CaRhFeAs2 (space group F222) was studied in SevenNet-l3i5 (machine-learned potential), where its unit cell volume equals 350.4 Å³, its number of atoms in the cell equals 20 and its volume per atom equals 17.52 Å³.

ZnPtAs (space group F$\bar{4}$3m, No. 216) was studied in SCAN, where its volume of the unit cell equals 204.8 Å³ and its number of formula units Z equals 4.